DFT (r2SCAN) gives interstitial Br in amorphous HfO2 (mean over sites) (remark: the same calculation in HSE06 failed its lab check; a learned potential made the glass) a (+/0) thermodynamic transition level above the valence band edge of 1.56 eV, a (0/-) thermodynamic transition level above the valence band edge of 0.78 eV and a (+/-) thermodynamic transition level above the valence band edge of 1.17 eV.